First-principles data

amorphous SiO2, Si on O's site, mean over sites, Fermi level at the valence band's top, against Si and O2 molecules / r2SCAN meta-GGA (remark: the same calculation in HSE06 failed its lab check; a learned potential made the glass) / formation energy for q = +2 3.35 eV / formation energy for q = +1 5.15 eV / formation energy for q = 0 7.96 eV / formation energy for q = -1 13.01 eV / formation energy for q = -2 19.16 eV
non-crystalline Al3NO3, interstitial O (O_i), mean over sites, Fermi level at the valence band's top, against O2 molecules / r2SCAN meta-GGA (remark: the same calculation in HSE06 failed its lab check in oxides; a learned potential made the glass) / formation energy for q = +1 -1.73 eV / formation energy for q = 0 -0.88 eV / formation energy for q = -1 0.52 eV / formation energy for q = -2 1.82 eV
non-crystalline Sc2O3, Li at an interstitial site (Li_i), mean over sites, Fermi level at the valence band's top, against bcc Li / r2SCAN meta-GGA (remark: the same calculation in HSE06 failed its lab check; a learned potential made the glass) / formation energy for q = +1 -3.45 eV / formation energy for q = 0 0.59 eV
non-crystalline HfO2, substitutional Ag impurity at the Hf site (AgHf), mean over sites, Fermi level at the valence band's top, against fcc Ag and hcp Hf / r2SCAN meta-GGA (remark: the same calculation in HSE06 failed its lab check; a learned potential made the glass) / formation energy for q = 0 12.63 eV / formation energy for q = -1 13.15 eV / formation energy for q = -2 14.37 eV / formation energy for q = -3 16.13 eV
rock-salt strontium sulphide, Schottky pair of positive- and negative-ion vacancies / HSE06 hybrid DFT (remark: not checked against measurements) / E_form for widely separated, fully ionized defects 5.28 eV
non-crystalline Al2O3, Br at an interstitial site (Br_i), mean over sites, Fermi level at the valence band's top, against solid Br2 / r2SCAN meta-GGA (remark: the same calculation in HSE06 failed its lab check; a learned potential made the glass) / formation energy for q = +1 2.10 eV / formation energy for q = 0 3.32 eV / formation energy for q = -1 4.03 eV
non-crystalline La2Si2O7, substitutional N impurity at the O site (NO), mean over sites, Fermi level at the valence band's top, against N2 molecules and O2 molecules / r2SCAN meta-GGA (remark: the same calculation in HSE06 failed its lab check; a learned potential made the glass) / formation energy for q = +1 4.36 eV / formation energy for q = 0 5.39 eV / formation energy for q = -1 6.79 eV
non-crystalline Y2O3, B at an interstitial site (B_i), mean over sites, Fermi level at the valence band's top, against α-rhombohedral B / r2SCAN meta-GGA (remark: the same calculation in HSE06 failed its lab check; a learned potential made the glass) / formation energy for q = +3 -7.17 eV / formation energy for q = +2 -3.87 eV / formation energy for q = +1 -1.02 eV